[r²SCAN+rVV10] C12H12BN8O4PbRe [P-1]: unit cell volume (Z = 2) = 849.4 Å³, volume per atom = 10.89 Å³
[r²SCAN+U] Li6CoV(CO3)2(PO4)2 [Pm]: unit cell volume (26 atoms) = 264.4 Å³
[DFT-PBE] NaScSe2 [R-3m]: unit cell volume (hexagonal axes, Z = 3) = 281.1 Å³
[DFT-r2SCAN] SrAg2SnS4 [I222]: unit cell volume (Z = 2) = 384.6 Å³, volume per atom = 24.04 Å³
[DFT-PBEsol] SrPbTeO6 [P312]: unit cell volume (9 atoms) = 136.9 Å³, volume per atom = 15.21 Å³
[MACE-MPA-0 (machine-learned potential)] tungsten monophosphide (WP) [P63mc]: unit cell volume = 63.79 Å³, number of atoms in the cell = 4
[DFT-PBE] Rb3TlO3 [C2/m]: unit cell volume (Z = 4) = 672.8 Å³, volume per atom = 24.03 Å³
[DFT-r2SCAN] BaRh2GaP [Fmm2]: unit cell volume (20 atoms) = 414.7 Å³, volume per atom = 20.74 Å³
[BEEF-vdW] NdYMg6 [P-43m]: unit cell volume (Z = 4) = 841.3 Å³, volume per atom = 26.29 Å³
[PBE0] Pb4ZnS2Te3 [R3m]: unit cell volume (hexagonal axes, Z = 3) = 1138 Å³
[DFT-r2SCAN] RbNaMn2N2 [P4/nmm]: unit cell volume = 240.1 Å³, number of formula units Z = 2
[DFT-r2SCAN] Ti3Pd2AuBN2 [P2/m]: unit cell volume (36 atoms) = 429.5 Å³
[DFT-r2SCAN] Mg4Pb4Te3SSe4 [P1]: unit cell volume = 427.3 Å³, number of formula units Z = 1
[PET-MAD-S 1.6 (machine-learned potential)] CdCuTeF [P4/nmm]: unit cell volume = 146.7 Å³, number of atoms in the cell = 8
[r²SCAN+rVV10] Cd3BeS4 [Pmn21]: unit cell volume (Z = 2) = 348.6 Å³
[DFT-r2SCAN] Gd3Y13O24 [P1]: unit cell volume (40 atoms) = 603.2 Å³